Computed values

Nb3Fe8Ni (R3m, rhombohedral) was studied in r2SCAN, where its nearest neighbours (Fe–Fe) equals 2.38 Å, its nearest neighbours (Nb–Fe) equals 2.74 Å and its nearest neighbours (Fe–Ni) equals 2.79 Å.
Li2TcF7 (C2/c, monoclinic) was studied in r2SCAN, where its nearest neighbours (Li–F) equals 1.88 Å and its nearest neighbours (Tc–F) equals 1.91 Å.
KTmMnTe3 (Cmcm, orthorhombic) was studied in r2SCAN+rVV10, where its nearest neighbours (Mn–Te) equals 2.68 Å, its nearest neighbours (Tm–Te) equals 3.05 Å and its nearest neighbours (K–Te) equals 3.53 Å.
Y3CuZn3 (C2/m, monoclinic) was studied in r2SCAN, where its nearest neighbours (Cu–Zn) equals 2.47 Å, its nearest neighbours (Zn–Zn) equals 2.49 Å, its nearest neighbours (Y–Zn) equals 2.90 Å and its nearest neighbours (Y–Cu) equals 2.93 Å.
PbThCl6 (R-3, rhombohedral) was studied in r2SCAN+rVV10, where its nearest neighbours (Th–Cl) equals 2.69 Å and its nearest neighbours (Pb–Cl) equals 2.88 Å.
Within r2SCAN+rVV10, Bi2O3 (Pbcn) is found to have a nearest neighbours (Bi–O) of 2.16 Å.
Nb3CuC (Cmcm, orthorhombic) was studied in r2SCAN, where its nearest neighbours (Nb–C) equals 2.18 Å and its nearest neighbours (Nb–Cu) equals 2.60 Å.
Within r2SCAN, TiTaV4 (F-43m) is found to have a nearest neighbours (V–V) of 2.51 Å, a nearest neighbours (Ta–V) of 2.94 Å and a nearest neighbours (Ti–V) of 2.94 Å.
Ag2CuBr3 (P3m1, trigonal) was studied in r2SCAN+rVV10, where its nearest neighbours (Cu–Br) equals 2.41 Å and its nearest neighbours (Ag–Br) equals 2.61 Å.
Within r2SCAN, Mn5GaSe8 (F-43m, cubic) is found to have a nearest neighbours (Ga–Se) of 2.46 Å and a nearest neighbours (Mn–Se) of 2.48 Å.
Na2Mn(CO3)(SO4) (P21/m, monoclinic) was studied in r2SCAN+U, where its nearest neighbours (C–O) equals 1.26 Å, its nearest neighbours (S–O) equals 1.47 Å, its nearest neighbours (Mn–O) equals 2.12 Å and its nearest neighbours (Na–O) equals 2.23 Å.
Within r2SCAN+U+rVV10, Ra2VCl6 (P21/c, monoclinic) is found to have a nearest neighbours (V–Cl) of 2.46 Å and a nearest neighbours (Ra–Cl) of 3.25 Å.
LaFe2Al10 (Cmcm, orthorhombic) was studied in r2SCAN, where its nearest neighbours (Fe–Al) equals 2.53 Å, its nearest neighbours (Al–Al) equals 2.57 Å and its nearest neighbours (La–Al) equals 3.16 Å.
Ta3W2Mo3 (Pmmm, orthorhombic) was studied in r2SCAN, where its nearest neighbours (Ta–Mo) equals 2.76 Å, its nearest neighbours (W–Mo) equals 2.76 Å and its nearest neighbours (Ta–W) equals 2.77 Å.
Within r2SCAN, BaRh3In2 (P6/mmm, hexagonal) is found to have a nearest neighbours (Rh–In) of 2.68 Å and a nearest neighbours (Ba–In) of 3.43 Å.
Within r2SCAN, CuAg5 (C2/m) is found to have a nearest neighbours (Cu–Ag) of 2.72 Å and a nearest neighbours (Ag–Ag) of 2.79 Å.
K2ZrTiO5 (Cmc21) was studied in r2SCAN, where its nearest neighbours (Ti–O) equals 1.72 Å, its nearest neighbours (Zr–O) equals 2.00 Å and its nearest neighbours (K–O) equals 2.59 Å.
PbNi2F6 (P-31m, trigonal) was studied in r2SCAN+U, where its nearest neighbours (Ni–F) equals 2.01 Å and its nearest neighbours (Pb–F) equals 2.47 Å.
Within r2SCAN, Sr2Cu3ZnSn4 (P-4m2, tetragonal) is found to have a nearest neighbours (Cu–Sn) of 2.59 Å, a nearest neighbours (Zn–Sn) of 2.69 Å and a nearest neighbours (Sr–Sn) of 3.43 Å.
Within r2SCAN+rVV10, ZrSe2Cl12 (Fdd2, orthorhombic) is found to have a nearest neighbours (Se–Cl) of 2.18 Å and a nearest neighbours (Zr–Cl) of 2.47 Å.
Mg3In3Ga2 (C2/m, monoclinic) was studied in r2SCAN, where its nearest neighbours (Mg–Ga) equals 2.99 Å, its nearest neighbours (In–Ga) equals 3.00 Å and its nearest neighbours (Mg–In) equals 3.16 Å.
Sr4ScIn5 (P4/mmm, tetragonal) was studied in r2SCAN, where its nearest neighbours (In–In) equals 3.09 Å, its nearest neighbours (Sc–In) equals 3.15 Å and its nearest neighbours (Sr–In) equals 3.47 Å.
Within r2SCAN+rVV10, vacancy-ordered double perovskite Cs2SnCl6 is found to have a nearest neighbours (Sn–Cl) of 2.45 Å and a nearest neighbours (Cs–Cl) of 3.64 Å.
PaS2I (Pmmn, orthorhombic) was studied in r2SCAN+rVV10, where its nearest neighbours (Pa–S) equals 2.71 Å and its nearest neighbours (Pa–I) equals 2.91 Å.
Sr3ScSn12 (P4/mmm, tetragonal) was studied in r2SCAN, where its nearest neighbours (Sc–Sn) equals 3.23 Å, its nearest neighbours (Sn–Sn) equals 3.23 Å and its nearest neighbours (Sr–Sn) equals 3.40 Å.
Within r2SCAN+rVV10, C22H12N4 (P-1, triclinic) is found to have a nearest neighbours (C–H) of 1.08 Å, a nearest neighbours (C–N) of 1.16 Å and a nearest neighbours (C–C) of 1.35 Å.
Within r2SCAN, SrGa2 (Imma, orthorhombic) is found to have a nearest neighbours (Ga–Ga) of 2.69 Å and a nearest neighbours (Sr–Ga) of 3.17 Å.
Within r2SCAN+U, LiTi2O4 (P2/m, monoclinic) is found to have a nearest neighbours (Ti–O) of 1.97 Å and a nearest neighbours (Li–O) of 1.99 Å.
Na2EuF6 (Amm2, orthorhombic) was studied in r2SCAN, where its nearest neighbours (Eu–F) equals 2.22 Å and its nearest neighbours (Na–F) equals 2.25 Å.
SrMgPd2Ga2 (P-3m1, trigonal) was studied in r2SCAN, where its nearest neighbours (Pd–Ga) equals 2.55 Å, its nearest neighbours (Mg–Pd) equals 2.81 Å and its nearest neighbours (Sr–Ga) equals 3.38 Å.
Within r2SCAN+U, Ag5Cu2F12 (Cm, monoclinic) is found to have a nearest neighbours (Cu–F) of 1.87 Å and a nearest neighbours (Ag–F) of 2.11 Å.
Hf3Mn2Ga6 (Pmmn, orthorhombic) was studied in r2SCAN, where its nearest neighbours (Mn–Ga) equals 2.54 Å, its nearest neighbours (Ga–Ga) equals 2.58 Å and its nearest neighbours (Hf–Ga) equals 2.73 Å.